Computed values

1. amorphous Al77Zr23 oxide: r²SCAN+rVV10 (remark: a learned potential made the glass; this method failed its lab check; its conductivities tend to be low) κAF at 100 K 0.498 W m⁻¹ K⁻¹, κAF at 150 K 0.774 W m⁻¹ K⁻¹, κAF at 200 K 0.988 W m⁻¹ K⁻¹, κAF at 250 K 1.15 W m⁻¹ K⁻¹, κAF at 400 K 1.42 W m⁻¹ K⁻¹, κAF at 500 K 1.50 W m⁻¹ K⁻¹
2. amorphous Ge25Ga12Se63: r²SCAN+rVV10 (remark: a learned potential made the glass; this method failed its lab check; its conductivities tend to be low) κAF at 100 K 0.159 W m⁻¹ K⁻¹, κAF at 150 K 0.173 W m⁻¹ K⁻¹, κAF at 200 K 0.179 W m⁻¹ K⁻¹, κAF at 250 K 0.182 W m⁻¹ K⁻¹, κAF at 400 K 0.186 W m⁻¹ K⁻¹, κAF at 500 K 0.187 W m⁻¹ K⁻¹
3. a-Sb15Ge9Te56S20: r²SCAN+rVV10 (remark: a learned potential made the glass; this method failed its lab check; its conductivities tend to be low) κAF at 600 K 0.134 W m⁻¹ K⁻¹
4. amorphous Zr47Ti31Hf11Mg11 oxide: r²SCAN+rVV10 (remark: a learned potential made the glass; this method failed its lab check; its conductivities tend to be low) κAF at 600 K 1.26 W m⁻¹ K⁻¹
5. a-As28Ge8Te40Se24: r²SCAN+rVV10 (remark: a learned potential made the glass; this method failed its lab check; its conductivities tend to be low) κAF at 600 K 0.130 W m⁻¹ K⁻¹
6. amorphous 41.7Ta2O5-25Bi2O3-33.3TiO2 (mol%): r²SCAN+rVV10 (remark: a learned potential made the glass; this method failed its lab check; its conductivities tend to be low) κAF at 600 K 0.788 W m⁻¹ K⁻¹
7. a-Sb26Ge18Se56: r²SCAN+rVV10 (remark: a learned potential made the glass; this method failed its lab check; its conductivities tend to be low) κAF at 100 K 0.142 W m⁻¹ K⁻¹, κAF at 150 K 0.150 W m⁻¹ K⁻¹, κAF at 200 K 0.153 W m⁻¹ K⁻¹, κAF at 250 K 0.155 W m⁻¹ K⁻¹, κAF at 400 K 0.157 W m⁻¹ K⁻¹, κAF at 500 K 0.158 W m⁻¹ K⁻¹
8. amorphous 71.1SnO2-25.8ZnO-3.1Ga2O3 (mol%): r²SCAN+rVV10 (remark: a learned potential made the glass; this method failed its lab check; its conductivities tend to be low) κAF at 100 K 0.445 W m⁻¹ K⁻¹, κAF at 150 K 0.596 W m⁻¹ K⁻¹, κAF at 200 K 0.701 W m⁻¹ K⁻¹, κAF at 250 K 0.775 W m⁻¹ K⁻¹, κAF at 400 K 0.891 W m⁻¹ K⁻¹, κAF at 500 K 0.926 W m⁻¹ K⁻¹